First-principles data

Crystal  Space group  Case  Method  Ambipolar mobility [cm²/(V s)]
Al2GeN4Zn  Pmn21, no. 31  carriers: both  PBEsol, with HSE06's band energies  63.3